Computed values

r2SCAN meta-GGA predicts that Ba3Cu3Ga8 [Immm] has a ΔE_hull of 107 meV/atom, an atomisation energy per atom of 3.22 eV atom⁻¹, a D(EF) of 0.26 per eV per atom, a Sommerfeld constant without mass enhancement of 8.7 mJ/(mol K²) and a crystallographic density Dx of 6.26 g cm⁻³.

r2SCAN meta-GGA predicts that Ag2In [C2/c] has a ΔE_hull of 12 meV/atom, an atomisation energy per atom of 2.76 eV atom⁻¹, a D(EF) of 0.29 per eV per atom, a Sommerfeld constant without mass enhancement of 2.04 mJ/(mol K²) and a crystallographic density Dx of 9.68 g cm⁻³.

r2SCAN meta-GGA gives Gd3NiGa5 [P-62m, No. 189] a ΔE_hull of 27 meV/atom, an atomisation energy per atom of 4.11 eV atom⁻¹, a D(EF) of 0.25 per eV per atom, a Sommerfeld constant without mass enhancement of 5.31 mJ/(mol K²) and a crystallographic density Dx of 8.29 g cm⁻³.

r2SCAN+rVV10 predicts that K2RuOsP2 [P-4m2, No. 115] has a ΔE_hull of 0.0 meV/atom, an atomisation energy per atom of 4.56 eV atom⁻¹, a D(EF) of 0.36 per eV per atom, a Sommerfeld constant without mass enhancement of 5.16 mJ/(mol K²), a crystallographic density Dx of 4.40 g cm⁻³ and a ΔEf with SOC of -0.516 eV atom⁻¹.

r2SCAN meta-GGA predicts that Ta3VCr8 [P3m1, No. 156] has a ΔE_hull of 149 meV/atom, an atomisation energy per atom of 4.58 eV atom⁻¹, a D(EF) of 0.83 per eV per atom, a Sommerfeld constant without mass enhancement of 23.5 mJ/(mol K²), a crystallographic density Dx of 10.46 g cm⁻³ and a ΔEf with SOC of 0.118 eV atom⁻¹.

r2SCAN meta-GGA predicts that Sc2Pd2Al3 [C2/m, No. 12] has a ΔE_hull of 46 meV/atom, an atomisation energy per atom of 4.67 eV atom⁻¹, a D(EF) of 0.60 per eV per atom, a Sommerfeld constant without mass enhancement of 9.94 mJ/(mol K²) and a crystallographic density Dx of 5.22 g cm⁻³.

r2SCAN meta-GGA gives Rh5AgIn4 [P4/mmm, No. 123] a ΔE_hull of 40 meV/atom, an atomisation energy per atom of 4.34 eV atom⁻¹, a D(EF) of 0.32 per eV per atom, a Sommerfeld constant without mass enhancement of 7.6 mJ/(mol K²) and a crystallographic density Dx of 11.04 g cm⁻³.

r2SCAN meta-GGA gives Ba6Sr2Pt [Fm-3m, No. 225] a ΔE_hull of 9 meV/atom, an atomisation energy per atom of 2.65 eV atom⁻¹, a D(EF) of 0.84 per eV per atom, a Sommerfeld constant without mass enhancement of 17.73 mJ/(mol K²), a crystallographic density Dx of 3.77 g cm⁻³ and a ΔEf with SOC of -0.249 eV atom⁻¹.

r2SCAN meta-GGA predicts that BaNi5Sb3 [Cmcm] has a ΔE_hull of 12 meV/atom, an atomisation energy per atom of 4.04 eV atom⁻¹, a D(EF) of 0.55 per eV per atom, a Sommerfeld constant without mass enhancement of 11.61 mJ/(mol K²), a crystallographic density Dx of 8.02 g cm⁻³ and a ΔEf with SOC of -0.376 eV atom⁻¹.

r2SCAN meta-GGA gives W3Al8 [C2/m, No. 12] a ΔE_hull of 0.0 meV/atom, an atomisation energy per atom of 4.99 eV atom⁻¹, a D(EF) of 0.06 per eV per atom, a Sommerfeld constant without mass enhancement of 1.6 mJ/(mol K²), a crystallographic density Dx of 7.77 g cm⁻³ and a ΔEf with SOC of -0.181 eV atom⁻¹.

r2SCAN meta-GGA predicts that Ti6MnRu5 [Immm, No. 71] has a ΔE_hull of 0.0 meV/atom, an atomisation energy per atom of 5.96 eV atom⁻¹, a D(EF) of 0.24 per eV per atom, a Sommerfeld constant without mass enhancement of 7.0 mJ/(mol K²) and a crystallographic density Dx of 8.27 g cm⁻³.

r2SCAN meta-GGA gives Mo2Ru5SiB2 [P4/mbm] a ΔE_hull of 0.0 meV/atom, an atomisation energy per atom of 6.40 eV atom⁻¹, a D(EF) of 0.50 per eV per atom, a Sommerfeld constant without mass enhancement of 11.7 mJ/(mol K²) and a crystallographic density Dx of 10.23 g cm⁻³.

r2SCAN+rVV10 predicts that La3GeN [Pm-3m, No. 221] has a ΔE_hull of 35 meV/atom, an atomisation energy per atom of 5.38 eV atom⁻¹, a D(EF) of 0.60 per eV per atom, a Sommerfeld constant without mass enhancement of 7.05 mJ/(mol K²) and a crystallographic density Dx of 6.67 g cm⁻³.

r2SCAN meta-GGA predicts that Ca3Zn9Ga2 [Immm] has a ΔE_hull of 52 meV/atom, an atomisation energy per atom of 2.09 eV atom⁻¹, a D(EF) of 0.34 per eV per atom, a Sommerfeld constant without mass enhancement of 11.2 mJ/(mol K²) and a crystallographic density Dx of 5.51 g cm⁻³.

r2SCAN meta-GGA predicts that Rh5Ge2As [Pbam, No. 55] has a ΔE_hull of 57 meV/atom, an atomisation energy per atom of 5.19 eV atom⁻¹, a D(EF) of 0.40 per eV per atom, a Sommerfeld constant without mass enhancement of 7.60 mJ/(mol K²) and a crystallographic density Dx of 10.58 g cm⁻³.

r2SCAN meta-GGA gives Rh3IrGe4 [Pm, No. 6] a ΔE_hull of 0.0 meV/atom, an atomisation energy per atom of 5.38 eV atom⁻¹, a D(EF) of 0.46 per eV per atom, a Sommerfeld constant without mass enhancement of 8.64 mJ/(mol K²), a crystallographic density Dx of 10.79 g cm⁻³ and a ΔEf with SOC of -0.499 eV atom⁻¹.